r2SCAN+rVV10 predicts that tetragonal In(101) deposited on cubic ScSe(100) has an ideal work of separation (W_sep) of 0.958 J m-2, a d_min (film–substrate) of 3.05 Å and a contact potential Vc of 0.983 eV. r²SCAN gives rhombohedral double perovskite TaBiBa2O6 (+1% biaxial strain in the (10-10) plane) a minimum optical phonon frequency ω_min at the Γ point (imaginary modes negative) of 50.02 cm^-1, a mean clamped-ion dielectric constant of 5.144 and a polarization-averaged long-wavelength refractive index of 2.268.